Calculated properties

NpAg2KBr8 in P-1 by r2SCAN+U -> net spin moment 0.00 μ_B/atom
base-centered orthorhombic (BCO) nitinol, Ir in dilute solid solution by r2SCAN (remark: it replaces Ni; with a chemical potential of -0.76 eV for the replaced atom) -> solution enthalpy referenced to the pure solute element -1.74 eV
D019 GaFe3, Si on the Fe site, substituted fraction x = 1/18 by PBEsol+DMFT -> maximum long-time d-shell magnetic moment in the paramagnetic phase 1.868 Bohr magnetons, maximum instantaneous local moment of a d shell 2.370 Bohr magnetons
Ga2S2Te in Cc, +3% strain along [100], no Poisson relaxation by PET-MAD-S 1.6 (machine-learned potential) -> strain energy E_s 4.227 meV atom⁻¹, uniaxial stress σ (positive in tension) 1.612 GPa
V3MgCu4KO13 in P21/m by r2SCAN -> effective electron mass in the a direction 6.2 m0
K5SnO3 in C2/m, (010) surface by r2SCAN+rVV10 -> electron work function 1.97 eV
Ca2NiPdZn in Imm2 by r2SCAN -> V/N 20.1 A^3/atom
PdSe2 (palladium diselenide) in P21/c, Se-site vacancy by r2SCAN+rVV10 with HSE06 band edges -> ZPL energy for hole capture by the -1 charge state 0.74 eV, Franck–Condon relaxation energy on hole trapping by the -1 charge state 0.05 eV, free-to-bound emission peak (radiative hole capture, initial q = -1) 0.69 eV, free-to-bound emission linewidth at room temperature (hole capture in charge state -1) 0.12 eV